Simulation summary

With Stillinger-Weber (force field), we obtain for monoclinic ZnCdHg4S2Se4 (Cm) (+1.5% biaxial strain in the (100) plane) an E_strain of 3.481 meV atom⁻¹ and a mean in-plane stress σ_∥ (positive = tensile) of 1.405 GPa.
With GGA-PBEsol, we obtain for tetragonal niobium arsenide (I4_1md) (-1% biaxial strain in the (110) plane) an E_strain of 4.674 meV atom⁻¹ and a mean in-plane stress σ_∥ (positive = tensile) of -4.323 GPa.
Calculations on tetragonal AgAcPH (P4/nmm) (+3.6% shear strain between [100] and [001]) with SevenNet-0 (machine-learned potential) yield an E_strain of 3.284 meV atom⁻¹ and a shear stress τ of 1.554 GPa.
With r²SCAN, we obtain for rock-salt magnesium selenide (-3% uniaxial strain along [111]) an E_strain of 6.892 meV atom⁻¹ and a uniaxial stress (tension positive) of -3.558 GPa.
Calculations on tetragonal ordered Sn0.5Ge0.5O2 (I-4m2) (-1.6% biaxial strain in the (001) plane) with optB86b-vdW yield an E_strain of 5.097 meV atom⁻¹ and a mean in-plane stress σ_∥ (positive = tensile) of -3.961 GPa.
Calculations on rhombohedral ordered In0.5Ga0.5N (R-3m) (+1.6% biaxial strain in the (10-10) plane) with GFN1-xTB (tight binding) yield an E_strain of 4.079 meV atom⁻¹ and a mean in-plane stress σ_∥ (positive = tensile) of 3.183 GPa.
With r²SCAN, we obtain for monoclinic W3SiGe5 (C2) (+3.6% shear strain between [001] and [010]) an E_strain of 6.525 meV atom⁻¹ and a shear stress τ of 3.937 GPa.
With GGA-PBEsol, we obtain for ScAl5N6 (P3m1) (+3% biaxial strain in the (0001) plane) an E_strain of 21.14 meV atom⁻¹ and a mean in-plane stress σ_∥ (positive = tensile) of 9.735 GPa.